Computed values

| Crystal | Space group | Theory | Remark | Result |
|---|---|---|---|---|
| Zr3Au3Cu2 | P-62m | r2SCAN+D3(BJ)-ATM | - | unit cell volume 142.6 Å³; number of formula units Z 1; volume per atom 17.83 Å³ |
| RbAlAsH | P3m1 | WC | - | volume of the conventional unit cell (4 atoms) 90.39 Å³ |
| Li2Zn3Al | P63/mmc | r2SCAN | - | conventional cell volume (Z = 2) 189.6 Å³ |
| MgZn3Sn2Si2O12 | R3 | MACE-MPA-0+D3(BJ) (machine-learned potential) | - | cell volume (hexagonal axes) 619.8 Å³; number of atoms in the cell 60 |
| In4Al2NSb2As3 | Pm | PBEsol | - | unit cell volume (Z = 1) 309.6 Å³ |
| SrMg3In2 | C2/m | r2SCAN | - | unit cell volume (Z = 4) 660.0 Å³ |
| Zr5Te2 | I4/mmm | r2SCAN+D4 | - | conventional cell volume (14 atoms) 351.7 Å³ |
| Mg3PdGa3Si2 | P-62m | r2SCAN | - | cell volume V 153.6 Å³; number of formula units Z 1 |
| PtCuAl4 | I422 | PET-MAD-S 1.6 (machine-learned potential) | - | unit cell volume (Z = 2) 184.0 Å³ |
| Sc4SnN2S | P-6m2 | PET-MAD-S 1.6 (machine-learned potential) | - | volume of the unit cell 123.7 Å³; number of formula units Z 1; volume per atom 15.47 Å³ |
| K6TlBr8 | P-31m | r2SCAN+rVV10 | - | cell volume V 525.1 Å³; number of formula units Z 1 |
| GaTeI | P3m1 | HSE06+D3 | - | cell volume V 100.1 Å³; number of formula units Z 1 |
| SiS2-type beryllium dichloride | - | PBEsol+D3(BJ) | doubtful: it relaxed to a cell whose proportions differ from the given one's by over 8% | cell volume (12 atoms) 235.6 Å³ |
| BaHfTa2O8 | P-3m1 | optPBE-vdW | - | unit-cell volume (12 atoms) 221.1 Å³ |
| BaCaAg2As2 | P-3m1 | r2SCAN | - | cell volume V 149.2 Å³; number of atoms in the cell 6 |
| GdYPt2Pb2 | R3m | PET-OMat-S (machine-learned potential) | - | unit cell volume (hexagonal axes) 466.6 Å³; number of formula units Z 3 |
| MgHf2Ni4Al | P-3m1 | PBEsol | - | unit cell volume 115.4 Å³; number of atoms in the cell 8 |
| URuGa5 | P4/mmm | MACE-MPA-0 (machine-learned potential) | - | unit cell volume 129.7 Å³; number of atoms in the cell 7 |
| Zn3InAlO6 | R3m | r2SCAN | - | unit-cell volume (hexagonal axes) 379.0 Å³; number of atoms in the cell 33 |
| Li2CoI4 | I-42m | r2SCAN+U+rVV10 | - | unit-cell volume 479.5 Å³; number of formula units Z 2 |
| cubic perovskite barium zirconium oxide | - | PET-OMAD-S (machine-learned potential) | - | cell volume (5 atoms) 73.19 Å³ |
| CuMn2WO6 | P1 | r2SCAN+U+rVV10 | - | volume of the conventional unit cell 111.9 Å³; number of atoms in the cell 10; volume per atom 11.19 Å³ |
| AgIn5Te4Se4 | P-42m | r2SCAN+rVV10 | - | unit cell volume 443.0 Å³; number of atoms in the cell 14 |
| Ta2V2CN | P3m1 | PET-OMAD-S (machine-learned potential) | - | volume of the unit cell (Z = 1) 71.67 Å³; volume per atom 11.94 Å³ |